We ran r²SCAN+rVV10 on MgCdSn2P4 [I-4] and found that its rms vibrational amplitude of magnesium in the c direction at 298 K is 0.116 angstrom, its √⟨u_⊥c²⟩ of Mg at 298 K is 0.111 angstrom, its rms vibrational amplitude of cadmium in the c direction at 298 K is 0.122 angstrom, its √⟨u_⊥c²⟩ of Cd at 298 K is 0.117 angstrom, its rms vibrational amplitude of tin in the c direction at 298 K is 0.094 angstrom and its √⟨u_⊥c²⟩ of Sn at 298 K is 0.097 angstrom.
We ran r²SCAN on MoCeN3 [Pnma, #62] and found that its formation enthalpy is -1.10 eV per atom.
We ran r²SCAN+rVV10 on C9H8Cl3NO2 [P-1, #2] and found that its mean Bader basin volume V_Bader of C is 8.7 Å^3, its mean Bader basin volume V_Bader of H is 5.3 Å^3, its mean Bader basin volume V_Bader of O is 16.4 Å^3, its mean Bader basin volume V_Bader of N is 12.9 Å^3 and its mean Bader basin volume V_Bader of Cl is 29.2 Å^3.
When PtAs2(110) (Pa-3)/MoSe2(0001) (P63/mmc) is calculated with r²SCAN+rVV10 with HSE06 band edges, the valence band lineup (film measured from the substrate) is 0.0959 eV.
We ran r²SCAN on Ca2MgIn6 [P6/mmm] and found that its size of the Mg NMR quadrupolar coupling CQ is 1.18 MHz, its highest pure quadrupole resonance frequency of magnesium is 0.355 MHz, its zz component of the In electric-field-gradient tensor in its principal axis system is 8.48 ×10²¹ V/m², its indium electric field gradient (EFG) asymmetry parameter is 0.88, its size of the In NMR quadrupolar coupling CQ is 158 MHz and its highest pure quadrupole resonance frequency of indium is 24.6 MHz.
We ran a dielectric-dependent hybrid + SOC on the interface of Ca0.5Sr0.5HfO3 with SrHfO3, pseudomorphic on BaTiO3(001) and found that its valence band lineup (first layer measured from the second layer) is 0.020 eV, its computed Eg(first layer) is 6.445 eV and its computed Eg(second layer) is 6.316 eV.
When B8 aluminium arsenide is calculated with r²SCAN, the ρ is 4.68 g/cm3, the decomposition energy ΔEd (compound minus competing phases) is 318 meV/atom, the cohesion energy is 3.54 eV per atom and the Fermi-level density of states is 0.14 per eV per atom. Experimentally, AlAs (F-43m) has a density of 3.73 g/cm³ (300 K) and a cohesive energy of 3.78 eV per atom.
When Y4CoAl3W4O24 [P1] (start: r²SCAN) is calculated with G₀W₀@r²SCAN, the smallest direct quasiparticle gap from G0W0 on top of r2SCAN is 2.88 eV and the direct QP gap minus fundamental QP gap (G_0W_0 from r2SCAN) is 0.11 eV.
When CdRb2GeBr6 [R-3, #148] is calculated with r²SCAN+rVV10 shifted to the HSE06 gap, the long-wavelength index of refraction is 2.09, the ε∞ is 4.36, the optical constant n at 589 nm is 2.25, the long-wavelength birefringence is 0.020, the optical birefringence at 589 nm is 0.019 and the E_onset (direct absorption, α = 1/μm) is 2.96 eV.
We ran r²SCAN on Ga3As2Sb [P3m1, #156] (remark: doubtful: two programs disagree under PBEsol) and found that its c lattice constant is 10.11 angstrom.
We ran r²SCAN+rVV10 and r²SCAN on SnMgCu2Te4 [I-42m, #121] and found that its Tr(ε∞)/3 is 11.78.
When AlZnLa [Imm2, #44] (biaxially strained by -2% in the (001) plane) is calculated with GGA-PBEsol (remark: without LO-TO splitting), the top zone-centre optical mode is 283 1/cm.